Sn2Te5 in C2/m was studied in PBEsol, where its unit cell volume equals 463.2 Å³ and its number of formula units Z equals 2.
Within optB86b-vdW, Ta2Re4W in C2/m is found to have a unit-cell volume (14 atoms) of 220.8 Å³.
Within r²SCAN, La2Cr2B3 in R-3m is found to have a unit cell volume (hexagonal axes) of 2838 Å³, a number of atoms in the cell of 168 and a volume per atom of 16.89 Å³.
Within r2SCAN+rVV10, YB6 in Pm-3m is found to have a unit-cell volume of 68.20 Å³, a number of formula units Z of 1 and a volume per atom of 9.743 Å³.